We ran r2SCAN+D4 on AlTeBr in Pnma and found that its total spin moment is 0.00 μB/formula unit.
We ran r2SCAN meta-GGA on Ba<sub>2</sub>LaRuS<sub>3</sub>O<sub>3</sub> in Fmm2, no. 42 (remark: another spin order may be lower) and found that its total spin moment is 3.00 μB/formula unit.
When Li<sub>4</sub>VH<sub>4</sub> in I4/m, no. 87 is calculated with DFT-LDA (remark: not the ground state), the total spin moment is 2.99 μB/formula unit.
We ran r2SCAN+rVV10 on MgZn<sub>2</sub>O<sub>3</sub> in Cmc2<sub>1</sub>, no. 36 and found that its total spin moment is 0.00 μB/formula unit.
We ran r2SCAN meta-GGA on Ca3Co2O7 in Cmc21 and found that its total spin moment is 0.00 μB/formula unit.
When MgSiSe<sub>3</sub> in Cmc2<sub>1</sub>, no. 36 is calculated with rev-vdW-DF2, the total spin moment is 0.00 μB/formula unit.
When Np2Ni3As4 in Pm is calculated with r2SCAN meta-GGA, the total spin moment is 0.20 μB/formula unit.
When Ti<sub>3</sub>NiAl<sub>3</sub>Si<sub>2</sub> in P-62m, no. 189 is calculated with r2SCAN meta-GGA, the total spin moment is 1.58 μB/formula unit.
We ran DFT (PBEsol) on UCo2 in Fd-3m and found that its total spin moment is 0.60 μB/formula unit.
We ran vdW-DF-C09 on Zr<sub>2</sub>CrWTa<sub>4</sub>C<sub>8</sub> in P-1, no. 2 (remark: another spin order may be lower) and found that its total spin moment is 1.73 μB/formula unit.
When Ge<sub>4</sub>Se<sub>3</sub>S in R3m, no. 160 is calculated with r2SCAN+rVV10, the total spin moment is 0.00 μB/formula unit.
When RbClO<sub>4</sub> in I4<sub>1</sub>/amd, no. 141 is calculated with r2SCAN meta-GGA, the total spin moment is 0.00 μB/formula unit.
We ran DFT (PBEsol) on RuV<sub>2</sub>NbO<sub>8</sub> in Cmmm, no. 65 and found that its total spin moment is 0.43 μB/formula unit.
When MnCuCo4Sn2 in P4/mmm is calculated with HISS (remark: doubtful: it relaxed to a cell whose proportions differ from the given one's by over 8%; another spin order may be lower), the total spin moment is 11.28 μB/formula unit.
We ran HSE06 hybrid DFT on LiCa<sub>4</sub>GaAs<sub>4</sub> in P2<sub>1</sub>, no. 4 and found that its total spin moment is 0.00 μB/formula unit.
We ran r2SCAN meta-GGA on Ga(NH<sub>2</sub>)F<sub>2</sub> in Cc, no. 9 and found that its total spin moment is 0.00 μB/formula unit.
When LaB<sub>2</sub>C<sub>6</sub> in Cmmm, no. 65 is calculated with r2SCAN meta-GGA, the total spin moment is 0.00 μB/formula unit.
We ran r2SCAN+rVV10 on ZnGaSi<sub>2</sub>P<sub>4</sub> in R-3m, no. 166 and found that its total spin moment is 0.00 μB/formula unit.
When Mg₂Ni₅CuB in I4/mmm is calculated with r2SCAN meta-GGA, the total spin moment is 0.00 μB/formula unit.
We ran DFT (PBE) on LiSr<sub>3</sub>IrO<sub>6</sub> in R-3c, no. 167 (remark: another spin order may be lower) and found that its total spin moment is 2.00 μB/formula unit.
When In12Ta(PF6)11F6 in P-3m1 is calculated with r2SCAN meta-GGA, the total spin moment is 0.00 μB/formula unit.
We ran r2SCAN meta-GGA on Sc<sub>2</sub>Zr in C2/m, no. 12 and found that its total spin moment is 0.8 μB/formula unit.
When Gd<sub>15</sub>LuCu<sub>16</sub>O<sub>48</sub> in R3, no. 146 is calculated with HSE06 hybrid DFT (remark: the magnetic order is undecided), the total spin moment is 7.00 μB/formula unit.
When Ni<sub>3</sub>GeV<sub>4</sub>O<sub>16</sub> in P2/m, no. 10 is calculated with r2SCAN+U (remark: the magnetic order is undecided), the total spin moment is 0.00 μB/formula unit.
We ran r2SCAN+rVV10 on CsRbMn2Br6 in P-6m2 (remark: not the ground state) and found that its total spin moment is 10.0 μB/formula unit.
We ran r2SCAN+rVV10 on Ca<sub>3</sub>Tl in Fm-3m, no. 225 and found that its total spin moment is 0.00 μB/formula unit.
When Mn3PtAs in P-4m2 is calculated with r2SCAN meta-GGA, the total spin moment is 0.00 μB/formula unit.
When PrOs in Pnma, no. 62 is calculated with r2SCAN meta-GGA (remark: 4f moments left out), the total spin moment is 0.00 μB/formula unit.
When Cr<sub>2</sub>PtAu<sub>5</sub> in I4/mmm, no. 139 is calculated with HSE06 hybrid DFT (remark: another spin order may be lower), the total spin moment is 9.35 μB/formula unit.
We ran r2SCANh on CuBS<sub>2</sub> in I-42d, no. 122 and found that its total spin moment is 0.00 μB/formula unit.
When YbGeF<sub>6</sub> in R-3, no. 148 is calculated with r2SCAN meta-GGA, the total spin moment is 0.00 μB/formula unit.
We ran DFT (PBE) on MnFe2Ni3 in P2/m (remark: another spin order may be lower) and found that its total spin moment is 10.53 μB/formula unit.